Calculated properties

Task: estimate the optB88-vdW result for Au₂Cu₃ (R3̄m).
Answer: unit cell volume (hexagonal axes) 231.2 Å³ and number of formula units Z 3

Task: estimate the DFT (PBEsol) result for Rb₂PdF₃I (Amm2).
Answer: unit cell volume 322.0 Å³ and number of atoms in the cell 14

Q: What does DFT (PBEsol) give for YInSe₃ (P2₁/m)?
A: The cell volume is 294.3 Å³ and the number of atoms in the cell is 10.

Q: What does DFT (PBEsol) give for In₂CuO₄ (I4/mmm)?
A: The unit cell volume is 160.5 Å³, the number of atoms in the cell is 14 and the volume per atom is 11.47 Å³.